Q: What does r2SCAN-L give for C6N6Na2Pt (P-31m)?
A: The unit cell volume (15 atoms) is 248.5 Å³.

Task: estimate the r²SCAN result for AuBaIn5 (P4/mmm).
Answer: volume of the conventional unit cell 192.5 Å³ and number of formula units Z 1

Q: What does r2SCAN+D3(BJ) give for C12H8AgN5O3 (C2)?
A: The conventional cell volume (58 atoms) is 618.0 Å³.

Task: estimate the PBE result for C3Ta2Ti (P-3m1).
Answer: cell volume (Z = 1) 65.46 Å³

Task: estimate the PBEsol result for Au2SbTe (Cm).
Answer: cell volume V (Z = 2) 185.8 Å³

Q: What does PBE give for Li5Sn (Cmcm)?
A: The unit cell volume (24 atoms) is 428.2 Å³ and the volume per atom is 17.84 Å³.

Task: estimate the r²SCAN result for ZrNbTaAu2 (Cmcm).
Answer: unit cell volume 370.0 Å³, number of formula units Z 4 and volume per atom 18.50 Å³

Q: What does r2SCAN+rVV10 give for C8H24Cl6N2Re (Fm-3m)?
A: The unit cell volume is 2129 Å³ and the number of atoms in the cell is 164.